First-principles data

When LaNi3Ag2 (Cmmm) is calculated with DFT (PBEsol), the unit cell volume (Z = 2) is 195.4 Å³. When TiWRu3CoNi2 (P-4m2) is calculated with DFT (r2SCAN), the unit cell volume (8 atoms) is 102.4 Å³.